formula	space group	method	result
silicon dioxide	Ibam	DFT-r2SCAN	axial strain ε_a (%) at a volume strain of 1% 0.61; percent change in lattice parameter b per 1% change in volume 0.29; percent change in lattice parameter c per 1% change in volume 0.10
trigonal bismuth fluoride	-	DFT-r2SCAN	axial strain ε_a (%) at a volume strain of 1% 0.35; percent change in lattice parameter c per 1% change in volume 0.30
strontium metaborate	Pbcn	DFT-r2SCAN	axial strain ε_a (%) at a volume strain of 1% 0.04; percent change in lattice parameter b per 1% change in volume 0.14; percent change in lattice parameter c per 1% change in volume 0.83